Calculated properties

With r²SCAN+rVV10 with HSE06 band edges, we obtain for Pm-3m SrTl(111) on R3m Sb2TeSe2(0001) (remark: this method failed a lab check: a barrier's change between two metals on one substrate) a hole Schottky barrier of 0.730 eV. With r²SCAN with HSE06 band edges, we obtain for a-HfO₂ covered by crystalline CdNb (remark: a learned potential made the glass; doubtful) a hole Schottky barrier of 4.248 eV. With r²SCAN with HSE06 band edges, we obtain for CuSi on amorphous ZrO2 (remark: a learned potential made the glass; doubtful) a hole Schottky barrier of 3.85 eV. Calculations on a-Dy₀.₇Y₀.₃O₁.₅ on a GaN substrate with r²SCAN with hybrid band edges (remark: a learned potential made the glass; 4f levels left out) yield a valence band offset (barrier for holes from GaN into Dy₀.₇Y₀.₃O₁.₅) of 1.145 eV. With r²SCAN with hybrid band edges, we obtain for a-Ti₀.₇Nb₀.₃O₁.₈₄N₀.₂ on a GaN substrate (remark: a learned potential made the glass) a valence band offset (barrier for holes from GaN into Ti₀.₇Nb₀.₃O₁.₈₄N₀.₂) of 0.41 eV. Calculations on a-ZrO₂ covered by Fe with r²SCAN with HSE06 band edges (remark: a learned potential made the glass; doubtful) yield a hole Schottky barrier of 3.62 eV. Calculations on a-HfO₂ covered by Hf₃Pt with r²SCAN with HSE06 band edges (remark: a learned potential made the glass; doubtful) yield a hole Schottky barrier of 4.471 eV. Calculations on an Y₃Si₅ contact to AlGaN₂(0001) with r²SCAN with HSE06 band edges (remark: this method failed its lab check) yield a hole Schottky barrier of 3.47 eV.